| crystal | symmetry | case | method | result |
|---|---|---|---|---|
| monoclinic Dy₈Rh₅C₁₂ | C2/m, No. 12 | - | DFT-r2SCAN | mean atomic volume 14.5 Å³/atom |
| orthorhombic SrCuF₄ | Cmcm, No. 63 | - | DFT-PBEsol | E_f -2.67 eV/atom |
| monoclinic Ba₂BiCoO₅ | P2₁/c, No. 14 | - | r²SCAN+U | density ρ 6.80 g/cm³; ΔE vs. competing phases 24 meV per atom |
| Sr2VN3 | C2/c | interstitial H, in the growth that favours it most | r²SCAN with HSE06 band edges | defect formation energy at the valence band maximum (q = +1) -0.61 eV; defect formation energy at the valence band maximum (q = -1) 3.48 eV |